| crystal | symmetry | theory | remark | formation energy relative to the convex hull [meV/atom] | theoretical density [g/cm3] | total moment (4f moments not included) [μB per formula unit] |
|---|---|---|---|---|---|---|
| CsTmCoS3 | Cmcm | r2SCAN+rVV10 | 4f levels left out | 0.0 | 4.94 | 0.00 |